At the r²SCAN level, LaFe4Sn6 (space group I-42m) shows an electrons per atom (filled shells, La 5d) of 2.3, a band centre from the Fermi level (filled shells, La 5d) of -2.66 eV, an electrons per atom (filled shells, La 4f) of 0.2, a band centre from the Fermi level (filled shells, La 4f) of -1.31 eV, an electrons per atom (filled shells, Fe 3d) of 6.8 and a band centre from the Fermi level (filled shells, Fe 3d) of -2.78 eV. According to r²SCAN, Ba2Cu4LaO8 (space group Cmmm, orthorhombic) has an electrons per atom (filled shells, Cu 3d) of 9.2, a band centre from the Fermi level (filled shells, Cu 3d) of -2.81 eV, an electrons per atom (filled shells, O 2p) of 5.1 and a band centre from the Fermi level (filled shells, O 2p) of -2.97 eV. At the r²SCAN level, La4RhRu (space group P21/c, monoclinic) shows an electrons per atom (filled shells, La 5d) of 2.0, a band centre from the Fermi level (filled shells, La 5d) of -1.84 eV, an electrons per atom (filled shells, La 4f) of 0.2, a band centre from the Fermi level (filled shells, La 4f) of -2.00 eV, an electrons per atom (filled shells, Ru 4d) of 7.4 and a band centre from the Fermi level (filled shells, Ru 4d) of -2.14 eV. At the r²SCAN level, GaSn2Y3 (space group Pnma, orthorhombic) shows an electrons per atom (filled shells, Y 4d) of 2.1, a band centre from the Fermi level (filled shells, Y 4d) of -1.84 eV, an electrons per atom (filled shells, Ga 4s) of 1.1, a band centre from the Fermi level (filled shells, Ga 4s) of -7.01 eV, an electrons per atom (filled shells, Ga 4p) of 2.4 and a band centre from the Fermi level (filled shells, Ga 4p) of -3.01 eV. At the r2SCAN+rVV10 level, C4H8N2O2S (space group P-1, triclinic) shows an electrons per atom (filled shells, N 2p) of 2.6, a band centre from the valence band top (filled shells, N 2p) of -6.22 eV, an electrons per atom (filled shells, S 3p) of 3.8 and a band centre from the valence band top (filled shells, S 3p) of -2.83 eV. At the r²SCAN level, FeCuSb4 (space group P2/m) shows an electrons per atom (filled shells, Sb 5p) of 3.4 and a band centre from the Fermi level (filled shells, Sb 5p) of -3.15 eV. According to r2SCAN+rVV10, Cs2I8Pa (space group C2/m, monoclinic) has an electrons per atom (filled shells, Cs 5p) of 6.0, a band centre from the Fermi level (filled shells, Cs 5p) of -8.74 eV, an electrons per atom (filled shells, Pa 6d) of 2.8, an electrons per atom (filled shells, Pa 5f) of 1.6, a band centre from the Fermi level (filled shells, Pa 5f) of -2.30 eV and an electrons per atom (filled shells, I 5p) of 5.2. According to r²SCAN, MgNi4P2 (space group P42/mnm) has an electrons per atom (filled shells, Ni 3d) of 8.9, a band centre from the Fermi level (filled shells, Ni 3d) of -2.39 eV, an electrons per atom (filled shells, P 3p) of 4.0 and a band centre from the Fermi level (filled shells, P 3p) of -5.45 eV. At the r²SCAN level, Sc2SeSi (space group Cmcm, orthorhombic) shows an electrons per atom (filled shells, Sc 3d) of 2.0, a band centre from the Fermi level (filled shells, Sc 3d) of -2.48 eV, an electrons per atom (filled shells, Si 3p) of 3.1, a band centre from the Fermi level (filled shells, Si 3p) of -3.33 eV, an electrons per atom (filled shells, Se 4p) of 4.7 and a band centre from the Fermi level (filled shells, Se 4p) of -4.68 eV. According to r2SCAN+rVV10, C18H13N3O (space group P-1) has an electrons per atom (filled shells, N 2p) of 3.4 and a band centre from the valence band top (filled shells, N 2p) of -4.37 eV. According to r²SCAN, O10PaTa3 (space group Fddd, orthorhombic) has an electrons per atom (filled shells, O 2p) of 4.8 and a band centre from the valence band top (filled shells, O 2p) of -2.42 eV. At the r²SCAN level, AuPd2Te3 (space group P-3m1, trigonal) shows an electrons per atom (filled shells, Te 5p) of 4.1 and a band centre from the Fermi level (filled shells, Te 5p) of -3.12 eV.